WTiS3Te (P3m1)
functional: PBE+D3(BJ)
volume of the unit cell (Z = 1): 117.2 Å³
volume per atom: 19.54 Å³

C$_3$SiW$_4$ (Fmm2)
functional: DFT (r2SCAN)
cell volume V (32 atoms): 373.5 Å³

Hf3Se4Te2 (C2/m)
functional: rVV10
unit cell volume (18 atoms): 503.3 Å³
volume per atom: 27.96 Å³

AsIn$_4$P$_3$ (P$\bar{4}$3m)
functional: GFN1-xTB (tight binding)
unit cell volume (8 atoms): 215.4 Å³
volume per atom: 26.93 Å³

HfPtSe$_6$Zr (P3m1)
functional: r²SCAN+D3(BJ)
conventional cell volume (9 atoms): 216.4 Å³

Ti$_2$V (Cmcm)
functional: r²SCAN+SOC
unit-cell volume: 190.0 Å³
number of formula units Z: 4

CuF$_5$Mn (C2/c)
functional: r²SCAN+U+rVV10
cell volume (28 atoms): 347.8 Å³

Hf3Nb3B4 (Amm2)
functional: DFT (r2SCAN)
unit-cell volume (Z = 2): 271.2 Å³

dolerophanite (Cu$_2$O$_5$S)
functional: DFT (r2SCAN)
unit cell volume: 382.8 Å³
number of atoms in the cell: 32

Ga$_2$Hf$_3$InIr$_3$Mg$_3$ (Imm2)
functional: PET-OMAD-S (machine-learned potential)
volume of the unit cell (Z = 2): 398.3 Å³
volume per atom: 16.59 Å³

Co$_3$PdSi$_8$ (C2/m)
functional: DFT (r2SCAN)
volume of the conventional unit cell: 316.9 Å³
number of formula units Z: 2

Ir$_7$Si$_6$V$_4$ (Im$\bar{3}$m)
functional: DFT-PBE
cell volume (Z = 2): 487.6 Å³
volume per atom: 14.34 Å³

Au$_2$Se (Pn$\bar{3}$m)
functional: DFT (r2SCAN)
conventional cell volume: 169.6 Å³
number of atoms in the cell: 6
volume per atom: 28.27 Å³

rock-salt PbSe (Fm$\bar{3}$m)
functional: DFT (LDA)
volume of the unit cell (Z = 4): 219.1 Å³

InP (P4$_2$/mnm)
functional: r²SCAN+D3(BJ)-ATM
unit cell volume (8 atoms): 214.7 Å³
volume per atom: 26.84 Å³

F$_6$K$_2$Ni (Fm$\bar{3}$m)
functional: DFT (r2SCAN)
conventional cell volume: 519.5 Å³
number of formula units Z: 4

ScNb2Si2 (P4/mbm)
functional: r²SCAN+D3(BJ)-ATM
unit cell volume (10 atoms): 162.7 Å³

Ge$_3$Si (R$\bar{3}$m)
functional: Tersoff (force field)
conventional cell volume (hexagonal axes, 24 atoms): 526.6 Å³

Ag$_3$Br$_{12}$NpRb$_4$ (Im$\bar{3}$m)
functional: r²SCAN+U
unit cell volume (Z = 2): 1363 Å³

C$_4$CuInN$_4$ (P$\bar{4}$3m)
functional: DFT-PBEsol
cell volume V: 218.0 Å³
number of atoms in the cell: 10

AlCuRu$_2$ (I$\bar{4}$m2)
functional: DFT-PBEsol
conventional cell volume: 104.0 Å³
number of atoms in the cell: 8

L12 Pd$_3$Y (Pm$\bar{3}$m)
functional: DFT (r2SCAN)
unit cell volume: 68.68 Å³
number of formula units Z: 1

rock-salt ScP (Fm-3m)
functional: DFT-PBE
unit cell volume (Z = 4): 150.1 Å³
volume per atom: 18.77 Å³

InNaSe$_2$ (R$\bar{3}$m)
functional: DFT-PBE
volume of the unit cell (hexagonal axes): 299.1 Å³
number of formula units Z: 3

In$_2$MgSe$_4$ (Fd$\bar{3}$m)
functional: DFT (r2SCAN)
volume of the unit cell (Z = 8): 1456 Å³

MgPbSe$_3$Zn (P3m1)
functional: hybrid DFT (HSE06)
cell volume V (Z = 1): 173.4 Å³

N$_6$Nb$_3$Ti$_2$Zr (P3m1)
functional: SevenNet-l3i5 (machine-learned potential)
conventional cell volume: 129.3 Å³
number of atoms in the cell: 12
volume per atom: 10.77 Å³

Ba$_2$O$_6$SnZr (P4/mmm)
functional: MACE-MPA-0 (machine-learned potential)
cell volume: 150.4 Å³
number of formula units Z: 1

LaSe$_3$Y (Fddd)
functional: r²SCAN+rVV10
conventional cell volume: 2493 Å³
number of atoms in the cell: 80

TiRu2 (Cm)
functional: DFT (r2SCAN)
volume of the unit cell: 2206 Å³
number of atoms in the cell: 156

AgLi (R$\bar{3}$m)
functional: BEEF-vdW
unit cell volume (hexagonal axes): 102.8 Å³
number of atoms in the cell: 6
volume per atom: 17.13 Å³

Al$_2$As$_3$NSb$_2$ (P$\bar{4}$m2)
functional: SevenNet-l3i5 (machine-learned potential)
cell volume (Z = 1): 193.3 Å³
volume per atom: 24.16 Å³